SCAN+rVV10 predicts that MgZn2S2Se (Imm2, #44) has a volume of the conventional unit cell of 254.9 Å³, a number of formula units Z of 2 and a volume per atom of 21.24 Å³. TPSS predicts that MnNi2Al (Fm-3m) has a volume of the conventional unit cell of 189.0 Å³ and a number of atoms in the cell of 16. PBEsol gives Mg3Rh3Ge (R-3m, #166) a volume of the conventional unit cell (hexagonal axes, Z = 3) of 332.5 Å³ and a volume per atom of 15.83 Å³. r2SCAN gives Mg2PbGeP4 (I-4, #82) a volume of the conventional unit cell of 387.4 Å³, a number of atoms in the cell of 16 and a volume per atom of 24.21 Å³. MACE-MPA-0 (machine-learned potential) predicts that GaAlB2N4 (Cm, #8) has a volume of the conventional unit cell (16 atoms) of 134.4 Å³. r2SCAN predicts that TiNbVB6 (P-6m2, #187) has a volume of the conventional unit cell (Z = 1) of 76.95 Å³. r2SCAN predicts that ScMgRuH6 (F-43m, #216) has a volume of the conventional unit cell (Z = 4) of 294.5 Å³. rev-vdW-DF2 predicts that Sc2Al (P6_3/mmc, #194) has a volume of the conventional unit cell (Z = 2) of 125.5 Å³.